DFT results

When Zn₄SSe₃ [P4̄3m] (at 2 GPa) is calculated with DD-r²SCANH, the theoretical VBM–CBM gap is 3.00 eV.
We ran r²SCAN50 on MgLiCuSnSe4 [I-4] and found that its volume is 24.4 A^3/atom.
We ran r2SCAN on Sr₂VN₃ [C2/c] and found that its first-neighbor distance r(V–N) is 1.76 Å and its first-neighbor distance r(Sr–N) is 2.61 Å.
We ran r²SCAN+D3(BJ) on PbS [Pm-3m] and found that its mean density of states in a window of roughly ±0.2 eV centred on EF is 0.246 states/eV per atom and its Fermi-surface average of vF is 4.250 10⁵ m/s.
When GdScGe [I4/mmm] is calculated with r2SCAN (remark: doubtful: it includes the strain energy of another functional's geometry), the ΔEf is -0.85 eV per atom.
We ran r²SCAN+U on ZnFeInO₄ [P4₁22] and found that its volume is 11.6 A^3/atom.
We ran r²SCAN+rVV10 on beryllium diphosphide (BeP₂) [I4₁/amd] and found that its bulk modulus is 100 GPa.
We ran r²SCAN+rVV10 on Au₅Bi₆ [C2/m] and found that its theoretical electronic band gap Eg with SOC included is 0.00 eV.
When FrRuCl₂F₄ [P1̄] is calculated with PBEsol (remark: not the ground state), the ΔEf is -1.72 eV per atom.
When Mn_Sn in ditin(II) oxide sulfate (Sn₂O(SO₄)) [P4̄2₁c] (site 8e at 0.01 0.16 0.13, in the growth that favours it most) is calculated with r²SCAN with HSE06 band edges (remark: further charges may be stable), the defect formation energy at the valence band maximum (q = -1) is 4.65 eV, the defect formation energy at the valence band maximum (q = -2) is 8.47 eV and the defect formation energy at the valence band maximum (q = -3) is 11.70 eV.
When Pt₄SeS₃ [P4̄m2] is calculated with r2SCAN, the n(Pt 5d) per atom summed over filled states is 8.7, the Pt 5d-band center vs. VBM (occupied states) is -2.68 eV, the n(Se 4p) per atom summed over filled states is 4.3, the Se 4p-band center vs. VBM (occupied states) is -4.24 eV, the n(S 3p) per atom summed over filled states is 4.4 and the S 3p-band center vs. VBM (occupied states) is -4.63 eV.
We ran r2SCAN on MnPt₈Ga₂ [C2/m] and found that its ΔEf is -0.43 eV per atom.
When La₄InSbS₉ [P4₁2₁2] is calculated with HSE06, the theoretical minimum direct band gap is 3.21 eV. Measurements on La4InSbS9 (P41212) find an optical gap of 2.07 eV.
We ran r²SCAN+U on Ca2ScWO6 [C2/m] and found that its magnitude of ms(W) with SOC is 0.41 Bohr magnetons.
When Mg₂FeGa₃ [P6₃/mmc] is calculated with PBEsol, the mean density of states in a window of roughly ±0.4 eV centred on EF is 0.571 states/eV per atom, the spin polarisation of the electronic states near the Fermi level is -16.66 % and the highest spin moment of any atom is 0.984 Bohr magnetons.
We ran r2SCAN on Sc₅Pt [C2/m] and found that its average partial charge on platinum by Bader partitioning is -2.89 e.